DFT results

crystal & symmetry & case & method & result \\
\hline
TiMn2Pt & P4/mmm & spins 90° spiral & DFT-PBEsol & largest on-site spin moment 2.103 Bohr magnetons; energy relative to the solution from a ferromagnetic initial guess 4.288 meV per Mn atom \\
TiSr$_{2}$O$_{3}$F$_{2}$ & P4/nmm & electron transport & r²SCAN + spin-orbit coupling & S at carrier concentration 1e+18 cm⁻³ and T = 600 K -612 μV K⁻¹; S at carrier concentration 1e+19 cm⁻³ and T = 600 K -414 μV K⁻¹; S at carrier concentration 1e+20 cm⁻³ and T = 600 K -216 μV K⁻¹; S at carrier concentration 1e+21 cm⁻³ and T = 600 K -47 μV K⁻¹ \\